We ran r²SCAN+rVV10 on triclinic C5H6N2O4 (P-1) and found that its shear modulus G is 7.6 GPa, its Young's modulus (Y) is 19.9 GPa, its Poisson's ratio ν is 0.31, its mass density is 1.71 g cm⁻³, its inverse volume compressibility is 15.4 GPa and its Ranganathan–Ostoja-Starzewski anisotropy index is 5.9. When monoclinic Ni-Pd-Pt compound Ni2Pd3Pt (C2/m) is calculated with r2SCAN, the shear modulus G is 69.5 GPa, the Young's modulus (Y) is 186 GPa, the Poisson's ratio ν is 0.34, the mass density is 12.7 g cm⁻³, the inverse volume compressibility is 189 GPa and the Ranganathan–Ostoja-Starzewski anisotropy index is 0.84.